{"formula": "Ti2MnCoIr2Ga2", "sg": "P-4m2", "xc": "r²SCAN", "reflectance (450 nm) [%]": 50, "reflectance (550 nm) [%]": 46, "reflectance (633 nm) [%]": 44, "reflectance (650 nm) [%]": 45}